We ran r²SCAN+U+rVV10 on Na3Tl3CrBr8 (C2/m) and found that its field gradient Vzz (Cr) is -7.41 ×10²¹ V/m², its field gradient's asymmetry (Cr) is 0.02, its quadrupole coupling size (Cr) is 26.9 MHz and its highest NQR line (Cr) is 13.4 MHz.
We ran r²SCAN on AuRb2F4 (P4/mmm) and found that its field gradient Vzz (Rb) is 0.59 ×10²¹ V/m², its quadrupole coupling size (Rb) is 1.91 MHz, its highest NQR line (Rb) is 0.977 MHz, its field gradient Vzz (F) is 13.4 ×10²¹ V/m² and its field gradient's asymmetry (F) is 0.03.
We ran r²SCAN on Ti3Bi2La2O12 (Fmm2) and found that its field gradient Vzz (La) is 1.93 ×10²¹ V/m², its field gradient's asymmetry (La) is 0.15, its quadrupole coupling size (La) is 9.63 MHz, its highest NQR line (La) is 2.06 MHz, its field gradient Vzz (Bi) is -45.1 ×10²¹ V/m² and its field gradient's asymmetry (Bi) is 0.18.
We ran r²SCAN+rVV10 on CrTeSe4 (C2/m) and found that its field gradient Vzz (Cr) is 1.68 ×10²¹ V/m², its field gradient's asymmetry (Cr) is 0.06, its quadrupole coupling size (Cr) is 6.08 MHz, its highest NQR line (Cr) is 3.04 MHz, its field gradient Vzz (Te) is 6.63 ×10²¹ V/m² and its field gradient's asymmetry (Te) is 0.78.
When Ru2NbSc (P4/mmm) is calculated with r²SCAN, the field gradient Vzz (Sc) is 0.73 ×10²¹ V/m², the field gradient's asymmetry (Sc) is 0.00, the quadrupole coupling size (Sc) is 3.91 MHz, the highest NQR line (Sc) is 0.837 MHz, the field gradient Vzz (Nb) is -1.79 ×10²¹ V/m² and the field gradient's asymmetry (Nb) is 0.00.
We ran r²SCAN on Al2Ag4MgY (R-3m) and found that its field gradient Vzz (Al) is 1.32 ×10²¹ V/m², its field gradient's asymmetry (Al) is 0.00, its quadrupole coupling size (Al) is 4.67 MHz and its highest NQR line (Al) is 1.40 MHz.
We ran r²SCAN+rVV10 on BiCs2Sb2 (Fmmm) and found that its field gradient Vzz (Bi) is -73.5 ×10²¹ V/m², its field gradient's asymmetry (Bi) is 0.25, its quadrupole coupling size (Bi) is 750 MHz, its highest NQR line (Bi) is 124 MHz, its field gradient Vzz (Sb) is -29.6 ×10²¹ V/m² and its field gradient's asymmetry (Sb) is 0.48.
When Zn6NbTi5 (Immm) is calculated with r²SCAN, the field gradient Vzz (Nb) is 4.38 ×10²¹ V/m², the field gradient's asymmetry (Nb) is 0.50, the quadrupole coupling size (Nb) is 33.9 MHz and the highest NQR line (Nb) is 5.54 MHz.
We ran r²SCAN on ScBC (P63/mmc) and found that its field gradient Vzz (Sc) is 0.67 ×10²¹ V/m², its field gradient's asymmetry (Sc) is 0.00, its quadrupole coupling size (Sc) is 3.54 MHz, its highest NQR line (Sc) is 0.759 MHz, its field gradient Vzz (B) is -0.29 ×10²¹ V/m² and its field gradient's asymmetry (B) is 0.00.
When Nb2GdK2RbO8 (P-3m1) is calculated with r²SCAN, the field gradient Vzz (Nb) is -5.96 ×10²¹ V/m², the field gradient's asymmetry (Nb) is 0.00, the quadrupole coupling size (Nb) is 46.1 MHz and the highest NQR line (Nb) is 7.68 MHz.
When Bi2SnLa4Te (I-4m2) is calculated with r²SCAN+rVV10, the field gradient Vzz (Sn) is -3.55 ×10²¹ V/m², the field gradient's asymmetry (Sn) is 0.00, the field gradient Vzz (Te) is -1.28 ×10²¹ V/m² and the field gradient's asymmetry (Te) is 0.00.
We ran r²SCAN on V2Co9Ni (P4/mmm) and found that its field gradient Vzz (V) is -0.38 ×10²¹ V/m², its field gradient's asymmetry (V) is 0.00, its quadrupole coupling size (V) is 0.472 MHz, its highest NQR line (V) is 0.101 MHz, its field gradient Vzz (Ni) is -0.07 ×10²¹ V/m² and its field gradient's asymmetry (Ni) is 0.00.
When CsGeI2Br (Cm) is calculated with r²SCAN+rVV10, the field gradient Vzz (Br) is 32.0 ×10²¹ V/m², the field gradient's asymmetry (Br) is 0.00, the quadrupole coupling size (Br) is 239 MHz and the highest NQR line (Br) is 119 MHz.
We ran r²SCAN+rVV10 on ScYTl2S4 (P2/m) and found that its field gradient Vzz (Y) is 2.10 ×10²¹ V/m², its field gradient's asymmetry (Y) is 0.56, its field gradient Vzz (Sc) is 0.62 ×10²¹ V/m², its field gradient's asymmetry (Sc) is 0.22, its quadrupole coupling size (Sc) is 3.29 MHz and its highest NQR line (Sc) is 0.701 MHz.
When Al11FeCa (C2/m) is calculated with r²SCAN, the field gradient Vzz (Ca) is 0.59 ×10²¹ V/m², the field gradient's asymmetry (Ca) is 0.61, the quadrupole coupling size (Ca) is 0.582 MHz, the highest NQR line (Ca) is 0.120 MHz, the field gradient Vzz (Fe) is 1.18 ×10²¹ V/m² and the field gradient's asymmetry (Fe) is 0.03.
We ran r²SCAN on AlNbY (P4/nmm) and found that its field gradient Vzz (Y) is -3.74 ×10²¹ V/m², its field gradient's asymmetry (Y) is 0.00, its field gradient Vzz (Nb) is -3.27 ×10²¹ V/m², its field gradient's asymmetry (Nb) is 0.00, its quadrupole coupling size (Nb) is 25.3 MHz and its highest NQR line (Nb) is 4.22 MHz.
When RbSb2C2O4F5 (P212121) is calculated with r²SCAN, the field gradient Vzz (Rb) is -1.39 ×10²¹ V/m², the field gradient's asymmetry (Rb) is 0.93, the quadrupole coupling size (Rb) is 4.47 MHz and the highest NQR line (Rb) is 2.54 MHz.
We ran r²SCAN on Sn2GaLa3 (Pnma) and found that its field gradient Vzz (Ga) is -6.07 ×10²¹ V/m², its field gradient's asymmetry (Ga) is 0.18, its quadrupole coupling size (Ga) is 25.1 MHz and its highest NQR line (Ga) is 12.6 MHz.
When Nb7SrO9 (P4/mmm) is calculated with r²SCAN, the field gradient Vzz (Sr) is 0.44 ×10²¹ V/m², the field gradient's asymmetry (Sr) is 0.00, the quadrupole coupling size (Sr) is 3.26 MHz and the highest NQR line (Sr) is 0.543 MHz.
We ran r²SCAN on Nb2RaFr2O7 (C2/m) and found that its field gradient Vzz (Fr) is 17.9 ×10²¹ V/m², its field gradient's asymmetry (Fr) is 0.03, its field gradient Vzz (Ra) is 3.96 ×10²¹ V/m², its field gradient's asymmetry (Ra) is 0.05, its field gradient Vzz (Nb) is -12.1 ×10²¹ V/m² and its field gradient's asymmetry (Nb) is 0.21.
We ran r²SCAN on CaGa4 (I4/mmm) and found that its field gradient Vzz (Ca) is 0.80 ×10²¹ V/m², its field gradient's asymmetry (Ca) is 0.00, its quadrupole coupling size (Ca) is 0.786 MHz and its highest NQR line (Ca) is 0.168 MHz.
We ran r²SCAN on NbGaSr4O8 (P21/c) and found that its field gradient Vzz (Ga) is 5.46 ×10²¹ V/m², its field gradient's asymmetry (Ga) is 0.85, its quadrupole coupling size (Ga) is 22.6 MHz, its highest NQR line (Ga) is 12.6 MHz, its field gradient Vzz (Nb) is 2.50 ×10²¹ V/m² and its field gradient's asymmetry (Nb) is 0.66.
When AgPF6 (Fm-3m) is calculated with r²SCAN, the field gradient Vzz (Ag) is 0.00 ×10²¹ V/m², the field gradient Vzz (P) is 0.00 ×10²¹ V/m², the field gradient Vzz (F) is 20.9 ×10²¹ V/m² and the field gradient's asymmetry (F) is 0.00.
We ran r²SCAN on Pd8Sc2As (P4/mmm) and found that its field gradient Vzz (Sc) is -0.02 ×10²¹ V/m², its field gradient Vzz (As) is 2.59 ×10²¹ V/m², its field gradient's asymmetry (As) is 0.00, its quadrupole coupling size (As) is 19.4 MHz and its highest NQR line (As) is 9.72 MHz.
When MnCr6V2 (C2/m) is calculated with r²SCAN, the field gradient Vzz (V) is -0.99 ×10²¹ V/m², the field gradient's asymmetry (V) is 0.77, the quadrupole coupling size (V) is 1.24 MHz, the highest NQR line (V) is 0.249 MHz, the field gradient Vzz (Mn) is -2.06 ×10²¹ V/m² and the field gradient's asymmetry (Mn) is 0.62.
When ZnMg5 (Amm2) is calculated with r²SCAN, the field gradient Vzz (Zn) is 1.54 ×10²¹ V/m², the field gradient's asymmetry (Zn) is 0.22, the quadrupole coupling size (Zn) is 4.54 MHz and the highest NQR line (Zn) is 1.35 MHz.
We ran r²SCAN on BiCa6O8 (Fm-3m) and found that its field gradient Vzz (Ca) is 1.32 ×10²¹ V/m², its field gradient's asymmetry (Ca) is 0.47, its quadrupole coupling size (Ca) is 1.31 MHz, its highest NQR line (Ca) is 0.273 MHz and its field gradient Vzz (Bi) is 0.00 ×10²¹ V/m².
We ran r²SCAN on W3V8Ti (P3m1) and found that its field gradient Vzz (Ti) is 0.89 ×10²¹ V/m², its field gradient's asymmetry (Ti) is 0.00, its quadrupole coupling size (Ti) is 5.31 MHz and its highest NQR line (Ti) is 1.14 MHz.
When Fe4CaRbAs4 (P4/mmm) is calculated with r²SCAN, the field gradient Vzz (Rb) is -3.84 ×10²¹ V/m², the field gradient's asymmetry (Rb) is 0.20, the quadrupole coupling size (Rb) is 12.4 MHz, the highest NQR line (Rb) is 6.23 MHz, the field gradient Vzz (Ca) is 0.44 ×10²¹ V/m² and the field gradient's asymmetry (Ca) is 0.55.
When Ca3Ge5 (P-62m) is calculated with r²SCAN, the field gradient Vzz (Ca) is -0.76 ×10²¹ V/m², the field gradient's asymmetry (Ca) is 0.61, the quadrupole coupling size (Ca) is 0.748 MHz and the highest NQR line (Ca) is 0.154 MHz.
When V2FeRaNa2O8 (C2/m) is calculated with r²SCAN+U, the field gradient Vzz (Fe) is 18.7 ×10²¹ V/m², the field gradient's asymmetry (Fe) is 0.07, the field gradient Vzz (V) is -2.16 ×10²¹ V/m², the field gradient's asymmetry (V) is 0.14, the quadrupole coupling size (V) is 2.72 MHz and the highest NQR line (V) is 0.582 MHz.
We ran r²SCAN on Pd14MgSc (P4/mmm) and found that its field gradient Vzz (Sc) is -0.38 ×10²¹ V/m², its field gradient's asymmetry (Sc) is 0.00, its quadrupole coupling size (Sc) is 2.04 MHz, its highest NQR line (Sc) is 0.437 MHz and its field gradient Vzz (Mg) is -0.03 ×10²¹ V/m².